{"formula": "AuNiSe2", "sg": "No. 194", "xc": "r²SCAN", "total magnetic moment per atom [μB per atom]": 0.00}
{"formula": "ordered Hg0.8Cd0.2Te0.2S0.8", "sg": "No. 82", "xc": "r2SCAN+rVV10", "total magnetic moment per atom [μB per atom]": 0.00}
{"formula": "Heusler SnTiPd2", "sg": "No. 225", "xc": "LAK", "total magnetic moment per atom [μB per atom]": 0.00}
{"formula": "Ti3Co5Al2", "sg": "P4/mmm", "case": "+1.2% biaxial strain in the (001) plane", "xc": "rMS-RPBEl", "remark": "doubtful", "total magnetic moment per atom [μB per atom]": 0.32}
{"formula": "CrSnInF6", "sg": "No. 143", "xc": "HSE06", "total magnetic moment per atom [μB per atom]": 0.33}
{"formula": "YFe4Ga8", "sg": "I4/mmm", "xc": "r²SCAN", "total magnetic moment per atom [μB per atom]": 0.00}
{"formula": "PdLa2Ca", "sg": "No. 62", "xc": "r²SCAN", "total magnetic moment per atom [μB per atom]": 0.12}
{"formula": "Nb2Ta2Ti", "sg": "No. 166", "xc": "r²SCAN", "total magnetic moment per atom [μB per atom]": 0.00}